DFT results

Ti2Zr4N3 in Cm by PET-OMAD-S (machine-learned potential) -> polycrystalline shear modulus in the Voigt-Reuss-Hill approximation 99.23 GPa, VRH Young's modulus 249.1 GPa, Poisson's ratio (Voigt–Reuss–Hill average) 0.255, speed of sound (longitudinal, polycrystalline) 6.826 km/s, transverse wave speed c_T in a polycrystalline solid 3.913 km/s, θ_D from the mean sound velocity 533.0 K